Computed values

With r2SCAN, we obtain for Lu15YO24 in C2 a per-atom electron population of the occupied Lu(5d) states of 1.2, a centre of gravity of the occupied Lu 5d states with respect to the top of the valence band of -2.60 eV, a per-atom electron population of the occupied Lu(4f) states of 14, a centre of gravity of the occupied Lu 4f states with respect to the top of the valence band of -1.64 eV, a per-atom electron population of the occupied Y(4d) states of 1.2 and a centre of gravity of the occupied Y 4d states with respect to the top of the valence band of -2.56 eV.
With r2SCAN, we obtain for CsK2Mg2F7 in I4/mmm a per-atom electron population of the occupied Cs(5p) states of 5.9, a centre of gravity of the occupied Cs 5p states with respect to the top of the valence band of -3.82 eV, a per-atom electron population of the occupied K(3p) states of 6.0, a centre of gravity of the occupied K 3p states with respect to the top of the valence band of -9.59 eV, a per-atom electron population of the occupied F(2p) states of 5.8 and a centre of gravity of the occupied F 2p states with respect to the top of the valence band of -1.10 eV.
With r2SCAN+U, we obtain for triclinic Pb5Ti5O14 in P1 a per-atom electron population of the occupied O(2p) states of 4.9 and a centre of gravity of the occupied O 2p states with respect to the top of the valence band of -4.56 eV.
Calculations on rhombohedral LaNiRhGa in R3m with r2SCAN yield a per-atom electron population of the occupied La(5d) states of 2.1, a centre of gravity of the occupied La 5d states with respect to the Fermi energy of -2.45 eV, a per-atom electron population of the occupied La(4f) states of 0.2, a centre of gravity of the occupied La 4f states with respect to the Fermi energy of -1.85 eV, a per-atom electron population of the occupied Ni(3d) states of 8.9 and a centre of gravity of the occupied Ni 3d states with respect to the Fermi energy of -1.75 eV.